Computed values

Calculations on CaAu6Zn2 intermetallic in P6/mmm with r²SCAN yield an intensity reflection coefficient at 450 nm of 63 %, an intensity reflection coefficient at 550 nm of 63 %, an intensity reflection coefficient at 633 nm of 65 % and an intensity reflection coefficient at 650 nm of 65 %.

Calculations on n-type carriers in AgGa3As2Se2 in P-4m2 with HSE06 with spin–orbit coupling yield a maximum power factor per unit relaxation time (PF/τ) for Seebeck magnitudes ≥ 100 μV/K at 600 K of 3.1 ×10¹⁰ W/(m K² s) and a maximum power factor per unit relaxation time (PF/τ) for Seebeck magnitudes ≥ 100 μV/K at 900 K of 7.1 ×10¹⁰ W/(m K² s).

With r²SCAN with spin–orbit coupling, we obtain for n-type carriers in barium niobium oxide (BaNb2O6) in Pmma a peak relaxation-time-normalized power factor at 300 K of 12 ×10¹⁰ W/(m K² s), a peak relaxation-time-normalized power factor at 600 K of 24 ×10¹⁰ W/(m K² s) and a peak relaxation-time-normalized power factor at 900 K of 37 ×10¹⁰ W/(m K² s).

With r²SCAN, we obtain for roaldite (Fe4N) a F_vib(50 K) of 52 meV per atom, a F_vib(100 K) of 49 meV per atom, a F_vib(200 K) of 36 meV per atom, a F_vib(298 K) of 13 meV per atom, a F_vib(600 K) of -94 meV per atom and a F_vib(1000 K) of -294 meV per atom.

With MACE-MPA-0 (machine-learned potential), we obtain for lanthanum iridium aluminum boride (LaIr2Al2B) in P4/mmm (remark: without LO-TO splitting) a maximum zone-center phonon frequency (no LO-TO splitting) of 531 cm⁻¹.

With r²SCAN, we obtain for a (11-20)-oriented surface of NiAs-type CoS in P63/mmc (CoS-terminated, with CoS beneath) a work function Φ of 5.3 eV. In the lab, CoS (P63/mmc) shows a work function of 4.21 eV (powder, UPS).

With r²SCAN with spin-orbit coupling, by independent particles and with the shift to HSE06's gap, at 589 nm, we obtain for alpha-Bi2O2(SeO3) in Aem2 (gap: HSE06, wavelength: 589, thickness: 500) a refractive index at 589 nm including spin-orbit coupling (for photon energies below the direct gap) of 2.28 and a birefringence at 589 nm (if below the direct band gap, with SOC) of 0.098.

Calculations on the aluminum–germanium anti-site defect pair in ZnAl2GeN4 in I-42m (charge: 0) with r²SCAN yield a formation energy of a close antisite pair of 0.50 eV.